Computed values

r2SCAN predicts that Rh2Cu5 (C2/c) has a L* value of 84, a CIELAB red-green coordinate a* of 0.00, a CIELAB yellow-blue coordinate b* of 3 and a C*ab of 3.
r2SCAN gives ScZr2SnC (P4/mmm) a L* value of 74, a CIELAB red-green coordinate a* of 7, a CIELAB yellow-blue coordinate b* of 2 and a C*ab of 7.
r2SCAN predicts that Ag5TeS6 (C2/m, monoclinic) has a L* value of 69, a CIELAB red-green coordinate a* of -3, a CIELAB yellow-blue coordinate b* of -1 and a C*ab of 3.
r2SCAN gives Ag2PtBa3 (P2/m, monoclinic) a L* value of 67, a CIELAB red-green coordinate a* of 5, a CIELAB yellow-blue coordinate b* of 8 and a C*ab of 9.
r2SCAN gives TaZrMg (Cmme, orthorhombic) a L* value of 83, a CIELAB red-green coordinate a* of 1, a CIELAB yellow-blue coordinate b* of 4 and a C*ab of 4.
r2SCAN predicts that Pd8TeSe2 (C2/m, monoclinic) has a L* value of 77, a CIELAB red-green coordinate a* of 0.00, a CIELAB yellow-blue coordinate b* of 5 and a C*ab of 5.
r2SCAN predicts that SnAuTi2 (P4/mmm, tetragonal) has a L* value of 75, a CIELAB red-green coordinate a* of 0.00, a CIELAB yellow-blue coordinate b* of 4 and a C*ab of 4.
r2SCAN gives La3Cu2Zn (P4/mmm) a L* value of 80, a CIELAB red-green coordinate a* of -3, a CIELAB yellow-blue coordinate b* of 1 and a C*ab of 3.
r2SCAN predicts that Pt5Rh6V (Cmmm, orthorhombic) has a L* value of 91, a CIELAB red-green coordinate a* of 0.00, a CIELAB yellow-blue coordinate b* of 2 and a C*ab of 2.
r2SCAN gives Sr2IrZn (Amm2) a L* value of 75, a CIELAB red-green coordinate a* of -1, a CIELAB yellow-blue coordinate b* of 3 and a C*ab of 3.
r2SCAN gives InMg2 (P-62m, hexagonal) a L* value of 92, a CIELAB red-green coordinate a* of 0.00, a CIELAB yellow-blue coordinate b* of -1 and a C*ab of 1.
r2SCAN predicts that Sn2RuMg8 (Immm, orthorhombic) has a L* value of 83, a CIELAB red-green coordinate a* of -3, a CIELAB yellow-blue coordinate b* of -2 and a C*ab of 3.
r2SCAN predicts that RhTi6Te2 (P-62m, hexagonal) has a L* value of 78, a CIELAB red-green coordinate a* of 5, a CIELAB yellow-blue coordinate b* of 2 and a C*ab of 5.
r2SCAN gives IrNiBaSi2 (I-4m2, tetragonal) a L* value of 75, a CIELAB red-green coordinate a* of 5, a CIELAB yellow-blue coordinate b* of 13 and a C*ab of 14.
r2SCAN predicts that Ba2Pt4ZnAs3 (P-4m2) has a L* value of 75, a CIELAB red-green coordinate a* of -4, a CIELAB yellow-blue coordinate b* of 12 and a C*ab of 13.
r2SCAN gives Ni2LaCaGe4 (Amm2, orthorhombic) a L* value of 72, a CIELAB red-green coordinate a* of 0.00, a CIELAB yellow-blue coordinate b* of 4 and a C*ab of 4.
r2SCAN predicts that BaMg2Pt3 (P6/mmm) has a L* value of 78, a CIELAB red-green coordinate a* of 7, a CIELAB yellow-blue coordinate b* of 8 and a C*ab of 11.
r2SCAN predicts that RhPd4Pt5 (P4/mmm) has a L* value of 89, a CIELAB red-green coordinate a* of 0.00, a CIELAB yellow-blue coordinate b* of 4 and a C*ab of 4.
r2SCAN predicts that Au5Ag2La4 (P2/m, monoclinic) has a L* value of 79, a CIELAB red-green coordinate a* of 1, a CIELAB yellow-blue coordinate b* of 11 and a C*ab of 11.
r2SCAN predicts that Y6BiS4 (Cmcm) has a L* value of 74, a CIELAB red-green coordinate a* of 1, a CIELAB yellow-blue coordinate b* of 19 and a C*ab of 19.
r2SCAN gives ZnCuMg14 (P-6m2, hexagonal) a L* value of 96, a CIELAB red-green coordinate a* of 0.00, a CIELAB yellow-blue coordinate b* of 0.00 and a C*ab of 0.00.
r2SCAN predicts that Tb (Im-3m) has a L* value of 74, a CIELAB red-green coordinate a* of 1, a CIELAB yellow-blue coordinate b* of -3 and a C*ab of 3.
r2SCAN predicts that Zr2Si (dizirconium silicide) (I4/mmm, tetragonal) has a L* value of 79, a CIELAB red-green coordinate a* of 0.00, a CIELAB yellow-blue coordinate b* of 5 and a C*ab of 5.
r2SCAN+rVV10 gives LaYAsS (R3m) a L* value of 54, a CIELAB red-green coordinate a* of -8, a CIELAB yellow-blue coordinate b* of -8 and a C*ab of 12.
r2SCAN predicts that ordered Sr2.5Ca0.5Ag (Immm, orthorhombic) has a L* value of 84, a CIELAB red-green coordinate a* of 0.00, a CIELAB yellow-blue coordinate b* of 4 and a C*ab of 4.
r2SCAN gives Ba3RhC4 (C2/m) a L* value of 66, a CIELAB red-green coordinate a* of -2, a CIELAB yellow-blue coordinate b* of 5 and a C*ab of 6.
r2SCAN predicts that LaAuGe2 (Cmcm) has a L* value of 78, a CIELAB red-green coordinate a* of 0.00, a CIELAB yellow-blue coordinate b* of 4 and a C*ab of 4.
r2SCAN predicts that AlSrP (Pnma, orthorhombic) has a L* value of 67, a CIELAB red-green coordinate a* of 1, a CIELAB yellow-blue coordinate b* of -1 and a C*ab of 2.
r2SCAN+rVV10 gives Bi3Ni4La4Sb5 (P-4m2, tetragonal) a L* value of 75, a CIELAB red-green coordinate a* of -6, a CIELAB yellow-blue coordinate b* of 8 and a C*ab of 10.
r2SCAN predicts that SnAu5Ag4 (P4/mmm, tetragonal) has a L* value of 89, a CIELAB red-green coordinate a* of 1, a CIELAB yellow-blue coordinate b* of 8 and a C*ab of 8.
r2SCAN predicts that AlGa2CuSr (I-4m2, tetragonal) has a L* value of 77, a CIELAB red-green coordinate a* of -5, a CIELAB yellow-blue coordinate b* of -3 and a C*ab of 6.
r2SCAN predicts that InPd3Hf8 (P4/mmm, tetragonal) has a L* value of 79, a CIELAB red-green coordinate a* of 2, a CIELAB yellow-blue coordinate b* of 2 and a C*ab of 2.